Calculated properties

CN|Si4|Br at +2% strain with 23.6×10¹² electrons per cm²
functional: r2SCAN
gate voltage Vg: -1.63 V
capacitance-equivalent thickness (CET): 1.78 nm